Simulation summary

tetragonal Pb<sub>4</sub>PBiO [I4mm] was studied in LAK (remark: doubtful: it includes the strain energy of another functional's geometry), where its energy of formation equals -0.23 eV per atom.
Within r²SCAN, Mn2Co3 [R-3m] is found to have an energy of formation of -0.12 eV per atom.
Within GGA-PBEsol, hexagonal CsNb<sub>6</sub>S<sub>8</sub> [P-6] is found to have an energy of formation of -1.28 eV per atom.
Fe6PbGe [P4/mmm] was studied in r²SCAN, where its energy of formation equals 0.19 eV per atom.
Within r²SCAN, tetragonal DyNiB<sub>4</sub> [I4/mmm] is found to have an energy of formation of -0.65 eV per atom.
monoclinic Mg<sub>6</sub>ZnIn<sub>5</sub> [P2/m] was studied in r²SCAN, where its energy of formation equals -0.11 eV per atom.
tetragonal LiCe<sub>2</sub>CuO<sub>2</sub>Te<sub>2</sub> [P-4m2] was studied in r²SCAN, where its energy of formation equals -2.24 eV per atom.
Within r²SCAN+rVV10, orthorhombic Ga<sub>2</sub>SbAs [Pna2<sub>1</sub>] is found to have an energy of formation of -0.30 eV per atom.
Magnéli phase Ti<sub>4</sub>O<sub>7</sub> was studied in r²SCAN+U, where its energy of formation equals -3.24 eV per atom. When it is measured, the formation enthalpy is -3389.6 kJ/mol (298 K).
tetragonal Tl<sub>3</sub>Cu<sub>2</sub>Br<sub>7</sub> [I4/mmm] was studied in r²SCAN+rVV10, where its energy of formation equals -0.67 eV per atom.
Within r²SCAN+U, MgFeF4 [C2/c] is found to have an energy of formation of -3.14 eV per atom.
Within r²SCAN+rVV10, Cs2KIrI6 [Fm-3m] is found to have an energy of formation of -1.08 eV per atom.
TiPtSi [Pnma] was studied in r²SCAN, where its energy of formation equals -1.07 eV per atom.
Within r²SCAN+rVV10, monoclinic CoTeCl [C2/m] is found to have an energy of formation of -0.52 eV per atom.
Within r²SCAN+U, TlNpSn2Cl8 [P-1] is found to have an energy of formation of -1.54 eV per atom.
hexagonal TiPdGe [P-6m2] was studied in SevenNet-0 (machine-learned potential), where its energy of formation equals -0.70 eV per atom.
MgAl2SnAs4 [I-42m] was studied in optB86b-vdW, where its energy of formation equals -0.38 eV per atom.
monoclinic FePO<sub>4</sub> [P2<sub>1</sub>/c] was studied in r²SCAN+U, where its energy of formation equals -2.16 eV per atom. Experimentally, FePO4 (phase not stated) has a formation enthalpy of -299.6 kcal/mol (298 K).
tetragonal AuCd<sub>2</sub>InS<sub>4</sub> [I-42m] was studied in BLYP+SOC (remark: doubtful: it includes the strain energy of another functional's geometry), where its energy of formation equals -0.48 eV per atom.
tetragonal MnFeHfN<sub>3</sub> [I4/mmm] was studied in r²SCAN, where its energy of formation equals -0.70 eV per atom.
Within r²SCAN+rVV10, hexagonal TlBi [P-6m2] is found to have an energy of formation of 0.09 eV per atom.
Within r²SCAN, orthorhombic Hf<sub>5</sub>Co<sub>6</sub>Al [Immm] is found to have an energy of formation of -0.43 eV per atom.
tetragonal Hf<sub>3</sub>Mn<sub>2</sub>Pd [P4/mmm] was studied in r²SCAN, where its energy of formation equals -0.26 eV per atom.
hexagonal GdFe<sub>3</sub>Si<sub>2</sub> [P6<sub>3</sub>/mmc] was studied in r²SCAN, where its energy of formation equals -0.48 eV per atom.